DFT results

Within r2SCAN, the (11-21) surface of LaMgAg (space group P-62m) (ending in half a plane of Mg over half a plane of Ag and La and, on the other side, ending in half a plane of Ag over half a plane of Mg and 2 Ag) is found to have a mean surface energy of 0.91 J/m² and a mean tensile surface stress averaged over directions of 0.4 N/m.
Within r2SCAN, the (001) surface plane of hafnium zirconate (HfZrO4) (space group P21) (terminated by O over O and Hf and, on the other side, terminated by O over O and Zr) is found to have a mean surface energy of 1.63 J/m², a filled surface states above valence top of 0.39 eV, an empty surface states below conduction bottom of 0.35 eV and a mean tensile surface stress averaged over directions of 1.8 N/m.
the cubic Au4SnSb3 (111) surface (space group Pm-3m) (terminated by SnSb3 over 4 Au and, on the other side, terminated by 4 Au over SnSb3) was studied in r2SCAN, where its mean surface energy equals 0.82 J/m² and its mean tensile surface stress averaged over directions equals -0.6 N/m.
the orthorhombic Ag2HgSnTe2S2 (111) surface (space group Fmm2) (terminated by half a plane of Te over Hg and, on the other side, terminated by half a plane of Te over Ag) was studied in r²SCAN+rVV10, where its mean surface energy equals 0.46 J/m² and its mean tensile surface stress averaged over directions equals 0.1 N/m.
Within r2SCAN, the antiperovskite Mn3AgN (111) surface (terminated by Mn3Ag over N and, on the other side, terminated by N over Mn3Ag) is found to have a mean surface energy of 1.80 J/m² and a mean tensile surface stress averaged over directions of -0.2 N/m.
Within r2SCAN, the (010) surface of Ho2ReB6 (space group Pbam) (ending in B over HoB and, on the other side, ending in B over B) is found to have a mean surface energy of 2.66 J/m² and a mean tensile surface stress averaged over directions of 0.9 N/m.
Within r²SCAN+rVV10, the (01-1) surface of Ti3Te5 (space group P-1) (ending in Ti over 5 Te, Ti and 3 Ti and, on the other side, ending in 5 Te over Ti and 3 Ti) is found to have a mean surface energy of 0.51 J/m² and a mean tensile surface stress averaged over directions of 0.0 N/m.
the cubic NiGaGe (100) surface (space group F-43m) (terminated by Ni over GaGe and, on the other side, terminated by GaGe over Ni) was studied in r2SCAN, where its mean surface energy equals 1.57 J/m² and its mean tensile surface stress averaged over directions equals 0.3 N/m.
the tetragonal Ti2Cu3 (101) surface (space group I4/mmm) (terminated by half a plane of Cu over Cu and Cu and, on the other side, terminated by half a plane of Cu over Ti) was studied in r2SCAN, where its mean surface energy equals 2.18 J/m² and its mean tensile surface stress averaged over directions equals 2.1 N/m.
Within r2SCAN, the cubic NdIrSi (111) surface (space group P213) (terminated by Nd over Si and, on the other side, terminated by Ir over 3 Si) is found to have a mean surface energy of 1.69 J/m² and a mean tensile surface stress averaged over directions of 1.2 N/m.
Within r2SCAN, the cubic Nb3Cr3N (110) surface (space group Fd-3m) (terminated by 2 Nb over CrN and, on the other side, terminated by Cr over Nb2Cr3N) is found to have a mean surface energy of 2.58 J/m² and a mean tensile surface stress averaged over directions of 0.8 N/m.
the tetragonal BaPtSi3 (101) surface (space group I4mm) (terminated by half a plane of Ba over Si) was studied in r2SCAN, where its mean surface energy equals 0.95 J/m² and its mean tensile surface stress averaged over directions equals 2.0 N/m.